Simulation summary

## CrSiO3 (space group Pmma)
vdW-DF-C09 results
remark: not the ground state
net magnetic moment: 4.00 μB/formula unit

## Ag16BiMg7O32 (space group I-4)
r2SCAN meta-GGA results
net magnetic moment: 0.00 μB/formula unit

## rutile MgF2 (space group P42/mnm)
DFT (PBEsol) results
net magnetic moment: 0.00 μB/formula unit

## CdMnS2 (space group R3m)
r2SCAN meta-GGA results
remark: not the ground state
net magnetic moment: 5.0 μB/formula unit

## MnSn3 (space group P-1)
r2SCAN meta-GGA results
remark: the magnetic order is undecided
net magnetic moment: 0.00 μB/formula unit

## UNbB2 (space group Cmcm)
r2SCAN meta-GGA results
net magnetic moment: 0.00 μB/formula unit

## YTc2O8 (space group P-3m1)
r²SCAN+rVV10 results
net magnetic moment: 1.0 μB/formula unit

## Ba4CaGe (space group P2_1/m)
r2SCAN meta-GGA results
net magnetic moment: 0.00 μB/formula unit

## BaSr2RhO5 (space group Immm)
r2SCAN meta-GGA results
net magnetic moment: 0.00 μB/formula unit

## BaEu2PtO5 (space group P-4b2)
r2SCAN meta-GGA results
net magnetic moment: 12.00 μB/formula unit

## K3Y3MnS8 (space group R-3m)
r²SCAN+rVV10 results
net magnetic moment: 0.00 μB/formula unit

## La4CuP4O (space group Cm)
r²SCAN+rVV10 results
net magnetic moment: 0.00 μB/formula unit